rock-salt indium mononitride (Fm3̄m) was studied in DFT (PBE), where its unit cell volume (8 atoms) equals 104.4 Å³.
monoclinic Pb₂Zn₃CdO₆ (C2) was studied in PBEsol+D3(BJ), where its unit-cell volume (24 atoms) equals 308.9 Å³.
Rb3ScV2O8 (P-3m1) was studied in r²SCAN+rVV10, where its unit-cell volume equals 226.1 Å³ and its number of atoms in the cell equals 14.
orthorhombic LaMg₄Zn₂ (Cmmm) was studied in DFT (r2SCAN), where its volume of the unit cell (Z = 2) equals 318.4 Å³.
Within DFT (PBEsol), tetragonal Mg₅STe₄ (I4̄m2) is found to have a conventional cell volume of 616.6 Å³, a number of formula units Z of 2 and a volume per atom of 30.83 Å³.
Within DFT (PBEsol), hexagonal Zr₂Fe₃Ga (P6₃/mmc) is found to have a volume of the conventional unit cell (Z = 2) of 171.0 Å³.
Within SCAN, rock-salt nickelous oxide (remark: doubtful) is found to have a unit cell volume of 69.76 Å³ and a number of atoms in the cell of 8.
tetragonal chromium(III) nitride (I4/mmm) was studied in DFT (PBEsol), where its volume of the conventional unit cell equals 33.98 Å³ and its number of formula units Z equals 2.
Within DFT (r2SCAN), trigonal Ga₂AlPSb₂ (P3m1) is found to have a volume of the unit cell (Z = 1) of 155.4 Å³.
Pt15Zn4Sn (P4/mmm) was studied in DFT (r2SCAN), where its cell volume V equals 301.6 Å³ and its number of formula units Z equals 1.
orthorhombic CsRbInSb₂ (Pnma) was studied in r²SCAN+rVV10, where its conventional cell volume (Z = 8) equals 1682 Å³.
rhombohedral lead metastannate (R3̄) was studied in r²SCAN+rVV10, where its unit cell volume (hexagonal axes) equals 491.7 Å³ and its number of formula units Z equals 6.
Within DFT-LDA, chalcopyrite CuGaTe2 (I-42d) is found to have a cell volume V (16 atoms) of 414.7 Å³ and a volume per atom of 25.92 Å³.
tetragonal Ni₆SbSe₂ (I4mm) was studied in DFT (PBEsol), where its volume of the unit cell (Z = 2) equals 245.8 Å³.
orthorhombic YMn₂Sn₂ (Fmmm) was studied in DFT (r2SCAN) (remark: doubtful: the cells may be in different spin or electronic states, so their differences needn't come from the stated change), where its volume of the unit cell (20 atoms) equals 450.6 Å³.
cubic Tl₂CeCl₆ (Fm3̄m) was studied in DFT (r2SCAN), where its unit cell volume (36 atoms) equals 1091 Å³.
Within hybrid DFT (HSE06), triclinic La₇Cu₁₆SnO₃₂ (P1) is found to have a unit-cell volume (Z = 1) of 659.7 Å³.
alpha-potassium acid fluoride (I4/mcm) was studied in DFT (PBEsol), where its unit cell volume (16 atoms) equals 213.9 Å³ and its volume per atom equals 13.37 Å³.
Within DFT (r2SCAN), cubic Cu₃MgTe₄ (P4̄3m) is found to have a unit cell volume (8 atoms) of 197.9 Å³.
Within PET-OMAD-S (machine-learned potential), orthorhombic Pb₃S₂Se (Cmcm) is found to have a volume of the conventional unit cell (24 atoms) of 639.4 Å³ and a volume per atom of 26.64 Å³.
Within r²SCAN+rVV10, monoclinic Tl₃LuIn₂Se₆ (C2/m) is found to have a conventional cell volume of 649.7 Å³ and a number of formula units Z of 2.
Y5RhPd4 (P4/mmm) was studied in DFT (r2SCAN), where its volume of the unit cell (10 atoms) equals 211.1 Å³.
Within AM05, trigonal Cu₃IBr₂ (P3̄m1) is found to have a volume of the conventional unit cell (Z = 1) of 118.2 Å³.
Within hybrid DFT (HSE06), In3GaAsSb3 (R3m) is found to have a unit-cell volume (hexagonal axes, 24 atoms) of 765.2 Å³.
rhombohedral TlSrTeBr (R3m) was studied in r²SCAN+rVV10, where its conventional cell volume (hexagonal axes, Z = 3) equals 444.4 Å³.
alpha-cristobalite SiO2 (P41212) was studied in optB88-vdW, where its volume of the unit cell (12 atoms) equals 163.6 Å³ and its volume per atom equals 13.63 Å³.
Within DFT (r2SCAN), tetragonal Fe₄Al₉ (I4/mmm) is found to have a conventional cell volume of 335.9 Å³, a number of formula units Z of 2 and a volume per atom of 12.92 Å³.
Within r²SCAN+D3(BJ)-ATM, rhombohedral CdInSbSe (R3m) is found to have a cell volume V (hexagonal axes) of 381.3 Å³ and a number of formula units Z of 3.
Within DFT (r2SCAN), BaHS(BH4) (Cm) is found to have a cell volume V of 235.5 Å³ and a number of atoms in the cell of 16.
triclinic Sr₁₄Nb₆O₂₉ (P1) was studied in DFT (r2SCAN), where its unit cell volume (49 atoms) equals 767.8 Å³.
Within DFT (r2SCAN), L12 Fe3Al (Pm-3m) is found to have a volume of the conventional unit cell (4 atoms) of 48.24 Å³ and a volume per atom of 12.06 Å³.
Within DFT (r2SCAN), triclinic ZnTlAlSeTe₃ (P1) is found to have a conventional cell volume (7 atoms) of 219.5 Å³.